DFT results

tetragonal Mo2 Ta1 W1 (P4/mmm)
functional: r2SCAN meta-GGA
⟨V_Bader⟩(Ta): 15.1 Å³
⟨V_Bader⟩(W): 16.9 Å³
⟨V_Bader⟩(Mo): 16.4 Å³

cubic Am1 Cl1 Cu6 O8 (Fm-3m)
functional: r2SCAN+U
⟨V_Bader⟩(Cu): 10.8 Å³
⟨V_Bader⟩(Am): 14.4 Å³
⟨V_Bader⟩(Cl): 29.7 Å³
⟨V_Bader⟩(O): 11.2 Å³

monoclinic C3H9F5OSiTe (P21/c)
functional: r2SCAN+rVV10
⟨V_Bader⟩(H): 6.9 Å³
⟨V_Bader⟩(Si): 4.2 Å³
⟨V_Bader⟩(C): 14.4 Å³
⟨V_Bader⟩(O): 16.4 Å³
⟨V_Bader⟩(Te): 7.8 Å³
⟨V_Bader⟩(F): 16.5 Å³

cubic Bi1 Cs2 F6 Rb1 (Fm-3m)
functional: r2SCAN meta-GGA
⟨V_Bader⟩(Cs): 40.2 Å³
⟨V_Bader⟩(Rb): 24.1 Å³
⟨V_Bader⟩(Bi): 17.1 Å³
⟨V_Bader⟩(F): 19.0 Å³

monoclinic Au1 La2 Si2 (C2/m)
functional: r2SCAN meta-GGA
⟨V_Bader⟩(La): 23.8 Å³
⟨V_Bader⟩(Au): 27.0 Å³
⟨V_Bader⟩(Si): 23.7 Å³

trigonal Au2 Ga1 Mg7 (P3m1)
functional: r2SCAN meta-GGA
⟨V_Bader⟩(Mg): 7.8 Å³
⟨V_Bader⟩(Au): 52.3 Å³
⟨V_Bader⟩(Ga): 48.7 Å³

orthorhombic barium titanium selenide (BaTiSe3) (C2221)
functional: r2SCAN+rVV10
⟨V_Bader⟩(Ba): 27.4 Å³
⟨V_Bader⟩(Ti): 9.6 Å³
⟨V_Bader⟩(Se): 30.7 Å³

monoclinic In1 Mg3 Sr1 (P21/m)
functional: r2SCAN meta-GGA
⟨V_Bader⟩(Sr): 24.6 Å³
⟨V_Bader⟩(Mg): 20.1 Å³
⟨V_Bader⟩(In): 58.0 Å³

orthorhombic Cs1 P1 (P212121)
functional: r2SCAN+rVV10
⟨V_Bader⟩(Cs): 37.7 Å³
⟨V_Bader⟩(P): 30.4 Å³

tetragonal Hf1 O8 Zr3 (I-42m)
functional: r2SCAN meta-GGA
⟨V_Bader⟩(Hf): 9.8 Å³
⟨V_Bader⟩(Zr): 9.8 Å³
⟨V_Bader⟩(O): 12.0 Å³

tetragonal Fe1 Hf1 Mn1 Ti1 (P4mm)
functional: r2SCAN meta-GGA
⟨V_Bader⟩(Hf): 15.5 Å³
⟨V_Bader⟩(Ti): 11.1 Å³
⟨V_Bader⟩(Mn): 18.3 Å³
⟨V_Bader⟩(Fe): 17.6 Å³

monoclinic As1 Fe2 O4 Zn1 (C2/c)
functional: r2SCAN+U
⟨V_Bader⟩(Zn): 10.5 Å³
⟨V_Bader⟩(Fe): 9.6 Å³
⟨V_Bader⟩(As): 14.5 Å³
⟨V_Bader⟩(O): 11.7 Å³

tetragonal Cu3 Ga4 In1 Y2 (P-4m2)
functional: r2SCAN meta-GGA
⟨V_Bader⟩(Y): 16.3 Å³
⟨V_Bader⟩(Cu): 16.9 Å³
⟨V_Bader⟩(In): 21.3 Å³
⟨V_Bader⟩(Ga): 18.6 Å³

orthorhombic C6 Gd1 N9 (Cmcm)
functional: r2SCAN meta-GGA
⟨V_Bader⟩(Gd): 14.6 Å³
⟨V_Bader⟩(C): 7.2 Å³
⟨V_Bader⟩(N): 18.0 Å³

monoclinic Bi1 Ca1 F5 (P21/c)
functional: r2SCAN meta-GGA
⟨V_Bader⟩(Ca): 11.5 Å³
⟨V_Bader⟩(Bi): 18.0 Å³
⟨V_Bader⟩(F): 14.2 Å³

orthorhombic Ba1 P2 Pd1 (Cmcm)
functional: r2SCAN meta-GGA
⟨V_Bader⟩(Ba): 24.3 Å³
⟨V_Bader⟩(Pd): 18.3 Å³
⟨V_Bader⟩(P): 21.2 Å³

orthorhombic Ga5 Mg3 (Cmcm)
functional: r2SCAN meta-GGA
⟨V_Bader⟩(Mg): 7.3 Å³
⟨V_Bader⟩(Ga): 26.0 Å³

tetragonal Au1 Ce1 N1 (P4/nmm)
functional: r2SCAN meta-GGA
⟨V_Bader⟩(Ce): 17.4 Å³
⟨V_Bader⟩(Au): 26.6 Å³
⟨V_Bader⟩(N): 12.8 Å³

orthorhombic Ca3 N4 W1 (Pmn21)
functional: r2SCAN meta-GGA
⟨V_Bader⟩(Ca): 13.3 Å³
⟨V_Bader⟩(W): 12.8 Å³
⟨V_Bader⟩(N): 19.7 Å³

tetragonal Cu4 Ta1 Zn5 (P4/mmm)
functional: r2SCAN meta-GGA
⟨V_Bader⟩(Ta): 16.6 Å³
⟨V_Bader⟩(Cu): 12.7 Å³
⟨V_Bader⟩(Zn): 12.7 Å³

RbAlTiO4 (Pna21)
functional: r2SCAN meta-GGA
⟨V_Bader⟩(Rb): 27.9 Å³
⟨V_Bader⟩(Al): 3.6 Å³
⟨V_Bader⟩(Ti): 8.4 Å³
⟨V_Bader⟩(O): 19.4 Å³

monoclinic Al2 Ge3 Y2 (C2/m)
functional: r2SCAN meta-GGA
⟨V_Bader⟩(Y): 16.4 Å³
⟨V_Bader⟩(Al): 9.6 Å³
⟨V_Bader⟩(Ge): 32.4 Å³

hexagonal N3 Sc4 Sn1 (P63/mmc)
functional: r2SCAN meta-GGA
⟨V_Bader⟩(Sc): 9.7 Å³
⟨V_Bader⟩(Sn): 30.0 Å³
⟨V_Bader⟩(N): 14.6 Å³

rhombohedral Ba3 Cu2 Pd7 (R-3m)
functional: r2SCAN meta-GGA
⟨V_Bader⟩(Ba): 23.3 Å³
⟨V_Bader⟩(Pd): 20.1 Å³
⟨V_Bader⟩(Cu): 13.7 Å³

tetragonal B2 La3 N3 Pd2 (I4/mmm)
functional: r2SCAN meta-GGA
⟨V_Bader⟩(La): 20.0 Å³
⟨V_Bader⟩(Pd): 16.7 Å³
⟨V_Bader⟩(B): 6.1 Å³
⟨V_Bader⟩(N): 15.8 Å³

tetragonal At1 Lu1 O1 (P4/nmm)
functional: r2SCAN+rVV10
⟨V_Bader⟩(Lu): 13.4 Å³
⟨V_Bader⟩(O): 12.5 Å³
⟨V_Bader⟩(At): 45.3 Å³

Mn2Ni (Pnma)
functional: r2SCAN meta-GGA
⟨V_Bader⟩(Mn): 12.3 Å³
⟨V_Bader⟩(Ni): 14.2 Å³

tetragonal Pr1 Ru1 Si1 (P4/nmm)
functional: r2SCAN meta-GGA
⟨V_Bader⟩(Pr): 24.4 Å³
⟨V_Bader⟩(Ru): 18.7 Å³
⟨V_Bader⟩(Si): 19.9 Å³

tetragonal Ag2 Au8 Sb1 (P4/mmm)
functional: r2SCAN meta-GGA
⟨V_Bader⟩(Ag): 15.2 Å³
⟨V_Bader⟩(Au): 19.4 Å³
⟨V_Bader⟩(Sb): 22.1 Å³

YAu3Ga2 (C2/m)
functional: r2SCAN meta-GGA
⟨V_Bader⟩(Y): 16.4 Å³
⟨V_Bader⟩(Au): 23.3 Å³
⟨V_Bader⟩(Ga): 14.7 Å³

MgRu2Sb2 (I4/mmm)
functional: r2SCAN meta-GGA
⟨V_Bader⟩(Mg): 8.6 Å³
⟨V_Bader⟩(Ru): 22.4 Å³
⟨V_Bader⟩(Sb): 25.6 Å³

monoclinic F7 Mo1 Tl4 (C2/m)
functional: r2SCAN+U
⟨V_Bader⟩(Tl): 30.9 Å³
⟨V_Bader⟩(Mo): 12.9 Å³
⟨V_Bader⟩(F): 15.7 Å³